First-principles data

With r2SCAN meta-GGA, we obtain for Yb3Rh3Ga8 in Immm an orbital-resolved DOS at E_F for Yb 5d (eV⁻¹ per Yb atom) of 0.34, an orbital-resolved DOS at E_F for Yb 4f (eV⁻¹ per Yb atom) of 1.51, an orbital-resolved DOS at E_F for Rh 4d (eV⁻¹ per Rh atom) of 0.55, an orbital-resolved DOS at E_F for Ga 4s (eV⁻¹ per Ga atom) of 0.036 and an orbital-resolved DOS at E_F for Ga 4p (eV⁻¹ per Ga atom) of 0.28.